Computed values

## NiPt3H2 (P-3m1)
DFT (r2SCAN) results
unit cell volume (Z = 1): 63.18 Å³

## Mn4AlGe (Amm2)
DFT (r2SCAN) results
unit cell volume: 168.6 Å³
number of formula units Z: 2

## vacancy-ordered double perovskite Rb2SnBr6
DFT (PBEsol) results
unit cell volume (Z = 4): 1200 Å³
volume per atom: 33.33 Å³

## RbIr2Ge2 (I4/mmm)
DFT (r2SCAN) results
unit cell volume (10 atoms): 226.5 Å³

## PdGeSe4 (P2/m)
r²SCAN+rVV10 results
unit cell volume (6 atoms): 135.2 Å³

## RhSb3 (Im-3)
DFT (r2SCAN) results
unit cell volume (32 atoms): 807.4 Å³

## Ba2Mn2Bi2O (P63/mmc)
DFT (PBEsol) results
remark: not the ground state
unit cell volume: 385.5 Å³
number of formula units Z: 2

## Na3AuO (Pm-3m)
DFT (PBEsol) results
unit cell volume (Z = 1): 94.09 Å³

## Cs2TlYF6 (Fm-3m)
hybrid DFT (HSE06) results
unit cell volume (Z = 4): 925.2 Å³
volume per atom: 23.13 Å³

## Ta2N (P6_3/mmc)
r²SCAN-L results
unit cell volume (Z = 2): 81.17 Å³

## Li2AuIn (F-43m)
PET-OMAD-S (machine-learned potential) results
unit cell volume (16 atoms): 266.4 Å³

## V2Fe5SiB2 (P4/mbm)
DFT (r2SCAN) results
unit cell volume (20 atoms): 193.6 Å³

## TlGaTe2 (I4/mcm)
DFT (r2SCAN) results
unit cell volume (16 atoms): 508.2 Å³

## K2PtP2 (Cmcm)
r²SCAN+rVV10 results
unit cell volume (Z = 4): 514.4 Å³

## Ti (Fm-3m)
GFN1-xTB (tight binding) results
unit cell volume (4 atoms): 73.21 Å³

## IrNiGe2 (Pmc2_1)
PET-OMat-S (machine-learned potential) results
unit cell volume: 118.7 Å³
number of formula units Z: 2

## RuAg (P6_3/mmc)
DFT (PBEsol) results
unit cell volume: 59.55 Å³
number of formula units Z: 2

## GaO (P4_2/m)
r²SCAN+rVV10 results
unit cell volume: 131.8 Å³
number of atoms in the cell: 8

## GaF3 (Cmcm)
DFT (r2SCAN) results
unit cell volume (48 atoms): 646.6 Å³
volume per atom: 13.47 Å³

## PbSO4 (P3221)
DFT (r2SCAN) results
unit cell volume: 303.3 Å³
number of atoms in the cell: 18

## Cs2PbCdBr6 (Pmm2)
SevenNet-l3i5 (machine-learned potential) results
unit cell volume: 398.9 Å³
number of formula units Z: 1

## BaCuSn3 (I4mm)
hybrid DFT (HSE06) results
unit cell volume: 270.6 Å³
number of formula units Z: 2

## Pr3NiCl3 (I4_132)
r²SCAN+rVV10 results
unit cell volume (56 atoms): 1546 Å³

## Sr4SbAsBr2 (I-4m2)
DFT (r2SCAN) results
unit cell volume (16 atoms): 557.3 Å³

## BaFe4S5 (Imma)
r²SCAN+rVV10 results
unit cell volume: 840.4 Å³
number of formula units Z: 4

## SrSnSe2 (Fd-3m)
r²SCAN+rVV10 results
unit cell volume (64 atoms): 1866 Å³
volume per atom: 29.15 Å³

## ordered Ba0.2Sr0.8O (C2/m)
DFT (r2SCAN) results
unit cell volume: 359.8 Å³
number of atoms in the cell: 20

## Ba2CrF6 (Pmmm)
r²SCAN+U results
unit cell volume: 196.6 Å³
number of formula units Z: 1

## Si2CO2 (I-4m2)
PBE+D3(BJ) results
unit cell volume: 107.2 Å³
number of atoms in the cell: 10
volume per atom: 10.72 Å³

## Ti3MoCN (Imm2)
DFT (r2SCAN) results
unit cell volume (12 atoms): 154.3 Å³

## rock-salt MgS (Fm-3m)
PBEsol+D3 results
unit cell volume: 139.0 Å³
number of atoms in the cell: 8

## CuInSiTe3Se (P1)
DFT (r2SCAN) results
unit cell volume (Z = 1): 204.1 Å³